DFT results

GeSi (I4/mmm) by TM => conventional cell volume (4 atoms) 67.64 Å³
Zr2Bi (I4/mmm) by r2SCAN+rVV10 => volume of the conventional unit cell (6 atoms) 139.9 Å³, volume per atom 23.31 Å³
BaPdTe2 (Cmcm, No. 63) by r2SCAN+rVV10 => cell volume (Z = 4) 536.6 Å³
C12H13CsO9 (P-1) by r2SCAN+rVV10 => unit cell volume 658.0 Å³, number of atoms in the cell 70
beta-hafnium nitride iodide by r2SCAN+D4 => cell volume V (hexagonal axes, Z = 6) 376.2 Å³
Cd5OSe4 (I4/mmm) by DFT-PBEsol => unit-cell volume (Z = 2) 417.1 Å³
C12H12Cl2N4O4Pd (Cc, No. 9) by r2SCAN+rVV10 => cell volume V (140 atoms) 1516 Å³, volume per atom 10.83 Å³
NbMn4Cd (F-43m, No. 216) by DFT-PBEsol => unit cell volume (24 atoms) 308.4 Å³, volume per atom 12.85 Å³
SrCa3Co2Ag2N2 (Fmmm) by DFT-r2SCAN => unit cell volume 748.3 Å³, number of formula units Z 4, volume per atom 18.71 Å³
LaAgSeTe (R-3m, No. 166) by DFT-HSE06 => unit-cell volume (hexagonal axes) 713.3 Å³, number of formula units Z 6
Ca2Pd (I4/mmm, No. 139) by TM => volume of the unit cell (Z = 2) 165.9 Å³
Mg3Sn (P63/mmc) by PET-OMat-S (machine-learned potential) => cell volume 181.4 Å³, number of formula units Z 2
LaPb3 (Pm-3m) by DFT-r2SCAN => unit cell volume 120.7 Å³, number of atoms in the cell 4, volume per atom 30.18 Å³
PbGe3SSe3 (Cm, No. 8) by DFT (LDA) => cell volume 356.9 Å³, number of formula units Z 2
Eu2CoAu8 (P4/mmm) by PBE+U => unit-cell volume (Z = 1) 247.8 Å³
filled skutterudite LaRu4P12 by DFT-HSE06 => unit cell volume 518.5 Å³, number of formula units Z 2